Calculated properties

Crystal  Space group  Method  Result
YLuSi2O7  #5  HSE06 hybrid DFT  cell volume (Z = 2) 282.5 Å³
Li2PmNpO6  #148  r2SCAN meta-GGA  cell volume V (hexagonal axes) 392.4 Å³; number of atoms in the cell 30; volume per atom 13.08 Å³